Simulation summary

monoclinic AuKCl4 in P21/c | r2SCAN + SOC | spin splitting of the valence band 0.00 meV | α (VB spin splitting) 0.00 eV Å | spin-orbit-induced spin splitting in the conduction band 0.00 meV | SOC-induced spin-splitting parameter α (conduction band) 0.00 eV Å
monoclinic YKCs2Br6 in P21/c | r2SCAN + SOC | spin splitting of the valence band 0.00 meV | α (VB spin splitting) 0.00 eV Å | spin-orbit-induced spin splitting in the conduction band 0.00 meV | SOC-induced spin-splitting parameter α (conduction band) 0.00 eV Å
KSrBi in Pnma | r2SCAN + SOC | spin splitting of the valence band 0.00 meV | α (VB spin splitting) 0.00 eV Å | spin-orbit-induced spin splitting in the conduction band 0.00 meV | SOC-induced spin-splitting parameter α (conduction band) 0.00 eV Å
orthorhombic SnPbMg2Rb4 in Amm2 | r2SCAN + SOC | spin splitting of the valence band 7 meV | α (VB spin splitting) 0.20 eV Å | spin-orbit-induced spin splitting in the conduction band 10 meV | SOC-induced spin-splitting parameter α (conduction band) 0.52 eV Å
monoclinic Rb2SHBr in P21/m | r2SCAN + SOC | spin splitting of the valence band 0.00 meV | α (VB spin splitting) 0.00 eV Å | spin-orbit-induced spin splitting in the conduction band 0.00 meV | SOC-induced spin-splitting parameter α (conduction band) 0.00 eV Å
rhombohedral Rb2PtO6H6 in R-3 | r2SCAN + SOC | spin splitting of the valence band 0.00 meV | α (VB spin splitting) 0.00 eV Å | spin-orbit-induced spin splitting in the conduction band 0.00 meV | SOC-induced spin-splitting parameter α (conduction band) 0.00 eV Å
monoclinic ordered Rb1.5K0.5ZnSn in Pm | r2SCAN + SOC | spin splitting of the valence band 0.00 meV | spin-orbit-induced spin splitting in the conduction band 0.00 meV
orthorhombic InBiBa4O8 in Cmmm | r2SCAN + SOC | spin splitting of the valence band 0.00 meV | α (VB spin splitting) 0.00 eV Å | spin-orbit-induced spin splitting in the conduction band 0.00 meV | SOC-induced spin-splitting parameter α (conduction band) 0.00 eV Å
triclinic Cs2GeP4O13 in P-1 | r2SCAN + SOC | spin splitting of the valence band 0.00 meV | α (VB spin splitting) 0.00 eV Å | spin-orbit-induced spin splitting in the conduction band 0.00 meV | SOC-induced spin-splitting parameter α (conduction band) 0.00 eV Å
rhombohedral K2RbAsCl6 in R3 | r2SCAN + SOC | spin splitting of the valence band 0.00 meV | spin-orbit split-off energy of the conduction band 0.23 eV | spin-orbit-induced spin splitting in the conduction band 10 meV | SOC-induced spin-splitting parameter α (conduction band) 0.11 eV Å
monoclinic KAsBr4 in C2/c | r2SCAN + SOC | spin splitting of the valence band 0.00 meV | α (VB spin splitting) 0.00 eV Å | spin-orbit-induced spin splitting in the conduction band 0.00 meV | SOC-induced spin-splitting parameter α (conduction band) 0.00 eV Å
hexagonal RbIBr2 in P63/mmc | r2SCAN + SOC | spin splitting of the valence band 0.00 meV | α (VB spin splitting) 0.00 eV Å | spin-orbit-induced spin splitting in the conduction band 0.00 meV | SOC-induced spin-splitting parameter α (conduction band) 0.00 eV Å
taaffeite (Al8BeMg3O16) | r2SCAN + SOC | spin splitting of the valence band 0.00 meV | spin-orbit-induced spin splitting in the conduction band 0.00 meV
cubic ZrPbBa2O6 in Fm-3m | r2SCAN + SOC | spin splitting of the valence band 0.00 meV | α (VB spin splitting) 0.00 eV Å | spin-orbit-induced spin splitting in the conduction band 0.00 meV | SOC-induced spin-splitting parameter α (conduction band) 0.00 eV Å
monoclinic Ag2KPSeS3 in Cm | r2SCAN + SOC | spin splitting of the valence band 0.00 meV | α (VB spin splitting) 0.12 eV Å | spin-orbit-induced spin splitting in the conduction band 0.00 meV | SOC-induced spin-splitting parameter α (conduction band) 0.07 eV Å
orthorhombic Na8Sb2Se in Immm | r2SCAN + SOC | spin splitting of the valence band 0.00 meV | α (VB spin splitting) 0.00 eV Å | spin-orbit-induced spin splitting in the conduction band 0.00 meV | SOC-induced spin-splitting parameter α (conduction band) 0.00 eV Å